Substitutional Ta on the Ti site (Ta_{Ti}) in orthorhombic barium titanate (at the allowed chemical potentials that minimize its formation energy) was studied in r2SCAN with HSE06 band edges (remark: further charges may be stable; By its imaginary polar vibration the perfect crystal would distort at 0 K, and these numbers are for the undistorted form), where its formation energy with the Fermi level at midgap equals -1.40 eV.